First-principles data

Compound & Space group & Case & Functional & Remark & Result \\
\hline
YCo2GeC & Cmcm & - & r2SCAN & - & average Bader volume of Y 13.6 Å³; average Bader volume of Co 12.5 Å³; average Bader volume of Ge 16.5 Å³; average Bader volume of C 12.5 Å³ \\
B$_{4}$TaZr & P6/mmm & - & r2SCAN & - & Zr 4d PDOS at E$_{F}$ (states/eV/Zr atom) 0.38; Ta 5d PDOS at E$_{F}$ (states/eV/Ta atom) 0.51; B 2p PDOS at E$_{F}$ (states/eV/B atom) 0.083 \\
AlPdSc & P$\bar{6}$2m & - & r2SCAN & - & unscreened plasma energy of the conduction electrons 3.93 eV; minimum principal-axis bare plasma energy ħω_p,min 3.19 eV; lowest plasmon frequency 12.28 eV; plasmonic quality factor −ε$_{1}$/ε$_{2}$ at 633 nm 0.07; solar absorptance at zero transmittance 41 %; visible transmittance T$_{vis}$ at a film thickness of 10 nm 24 % \\
B$_{2}$Eu$_{3}$F$_{3}$O$_{6}$ & C2/c & - & r2SCAN & - & electron effective mass along a direction 4° from [100] 34 m0 \\
Ba$_{2}$RuSe$_{6}$Sr & R$\bar{3}$ & - & AM05 & - & density of states within about 0.2 eV of the Fermi energy 0.874 states/eV per atom; spin polarisation near the Fermi level 13.80 %; maximum local spin moment 1.083 Bohr magnetons \\
NbOZr$_{3}$ & Pm$\bar{3}$m & - & r2SCAN & - & spectral position of the reflectivity minimum 410 nm; R at the reflectance dip 52 % \\
InAlTeO6 & P-31c & at 300 K & r2SCAN & - & κ$_{L}$ 16 W/(m·K); monoisotopic lattice thermal conductivity 16 W/(m·K); polycrystalline lattice thermal conductivity (100 nm grain size) 8.7 W/(m·K); lattice contribution to the thermal diffusivity 6.0 mm²/s; isochoric heat capacity per unit volume 2.62 MJ/(m³ K); anharmonic phonon linewidth as a percentage of phonon frequency (weighted by heat capacity) 0.79 \\
Hf$_{3}$Pd$_{4}$Sb$_{4}$ & I$\bar{4}$2m & - & r2SCAN shifted to the HSE06 gap & - & calculated excess of the optical onset over the energy gap 0.64 eV; direct absorption edge (α = 10 μm⁻¹) 1.68 eV; direct absorption coefficient at 589 nm 33 per μm; ideal solar cell efficiency for a 0.5 μm thick absorber with direct absorption only 14.4 % \\
BaSnS3 & Pnma & La on Ba's site, in the growth that favours it most & r2SCAN+rVV10 with HSE06 band edges & further charges may be stable & defect formation enthalpy with the Fermi energy at midgap -0.33 eV \\
ScSi & Pnma & - & r2SCAN & - & imaginary dielectric function ε$_{2}$ (interband only) at 3 eV 15; imaginary dielectric function ε$_{2}$ (interband only) at 5 eV 10 \\
Cl$_{6}$NiRb$_{2}$ & Fm$\bar{3}$m & - & r2SCAN+U+rVV10 shifted to the HSE06 gap & - & long-wavelength refractive index 2.13; optical dielectric constant 4.54; refractive index at a wavelength of 589 nm 2.66; direct absorption edge (α = 1 μm⁻¹) 2.28 eV; calculated excess of the optical onset over the energy gap 0.63 eV; direct absorption edge (α = 10 μm⁻¹) 2.37 eV \\
BaCu$_{2}$O$_{2}$ & I4$_{1}$/amd & permittivity: HSE06 & an optimally tuned hybrid (PBE-based, from HSE06's permittivity, with a spin-orbit correction) & - & calculated smallest vertical gap minus fundamental gap at the optimally tuned hybrid level 0.00 eV \\
C$_{2}$NbV & R$\bar{3}$m & - & r2SCAN & - & nearest-neighbour V–C distance 2.12 Å; nearest-neighbour Nb–C distance 2.21 Å \\
C$_{6}$Ca$_{2}$Y & C2/m & - & r2SCAN & - & energy width ΔE of the transparent range above the lowest plasmon resonance 1.52 eV; width of the hyperbolic energy window 1.09 eV; C* 23; perceptual lightness L* 44; red–green coordinate a* 15; b* color value (+ yellow, − blue) 17 \\
InSb$_{3}$SeTe$_{5}$ & R3m & - & r2SCAN+D3(BJ) & - & length of lattice vector a 4.232 Å; unit-cell parameter c 60.72 Å; D$_{calc}$ 6.332 g/cm³; nearest-neighbor distance averaged over all atoms 2.975 Å \\
LiSr2AuO4 & P4/mmm & +2% biaxial strain in the (001) plane & WC & - & directionally averaged hole effective mass (harmonic mean) 1.325 m0 \\